At the r2SCAN+U level, Nb1 O4 V1 (C2/m) shows a maximum spin moment within an atomic sphere of 1.47 Bohr magnetons.
According to r2SCAN meta-GGA, Zr4Fe3Al16 (P4/mmm) has a maximum spin moment within an atomic sphere of 1.05 Bohr magnetons.
At the r2SCAN meta-GGA level, B1 Ca1 O5 Ru1 (C2/c) shows a maximum spin moment within an atomic sphere of 1.27 Bohr magnetons and an energy difference E_non-AM − E_AM between the most stable non-altermagnetic and altermagnetic orders of -33 meV per magnetic atom.
According to r2SCAN+rVV10, Br12 Ce7 Fe1 (R-3) has a maximum spin moment within an atomic sphere of 1.43 Bohr magnetons.
According to r2SCAN meta-GGA, Ca2 O6 Ru1 Y1 (P21/c) has a maximum spin moment within an atomic sphere of 1.61 Bohr magnetons and an energy difference E_non-AM − E_AM between the most stable non-altermagnetic and altermagnetic orders of -0.3 meV per magnetic atom.
According to r2SCAN meta-GGA, Ti5AlSn3 (P63/mcm) has a maximum spin moment within an atomic sphere of 0.61 Bohr magnetons.
According to r2SCAN+U, Mg1 Ni1 O8 P2 Sr1 (P-1) has a maximum spin moment within an atomic sphere of 1.70 Bohr magnetons.
At the r2SCAN meta-GGA level, Co3 In2 Nb1 (P4/mmm) shows a maximum spin moment within an atomic sphere of 1.50 Bohr magnetons.
At the r2SCAN meta-GGA level, B6 Cr2 Sr1 (Immm) shows a maximum spin moment within an atomic sphere of 1.27 Bohr magnetons.
At the r2SCAN meta-GGA level, Al3 Ni6 V1 (P21/m) shows a maximum spin moment within an atomic sphere of 0.93 Bohr magnetons.
At the r2SCAN meta-GGA level, Pd1 Ti4 Zn3 (Pmma) shows a maximum spin moment within an atomic sphere of 0.82 Bohr magnetons and an energy difference E_non-AM − E_AM between the most stable non-altermagnetic and altermagnetic orders of -37 meV per magnetic atom.
At the r2SCAN+rVV10 level, Cl1 Cs2 I5 Tc1 (I4mm) shows a maximum spin moment within an atomic sphere of 2.10 Bohr magnetons.
According to r2SCAN meta-GGA, Rh5 V3 (Cmmm) has a maximum spin moment within an atomic sphere of 0.84 Bohr magnetons.
At the r2SCAN meta-GGA level, Ca2 Cu3 O5 (Cmmm) shows a maximum spin moment within an atomic sphere of 0.51 Bohr magnetons.
According to r2SCAN meta-GGA, Ga3 Nb1 Zr4 (I4/mcm) has a maximum spin moment within an atomic sphere of 0.33 Bohr magnetons.
According to r2SCAN+rVV10, Cd3MnTe4 (Pmm2) has a maximum spin moment within an atomic sphere of 4.36 Bohr magnetons.
According to r2SCAN+rVV10, In1 N1 Sr3 (Pm-3m) has a maximum spin moment within an atomic sphere of 0.49 Bohr magnetons.
According to r2SCAN meta-GGA, Ti6BiSb (Amm2) has a maximum spin moment within an atomic sphere of 0.76 Bohr magnetons.
According to r2SCAN meta-GGA, Ag1 Cl6 Os1 (P42/m) has a maximum spin moment within an atomic sphere of 1.55 Bohr magnetons and an energy difference E_non-AM − E_AM between the most stable non-altermagnetic and altermagnetic orders of -22 meV per magnetic atom.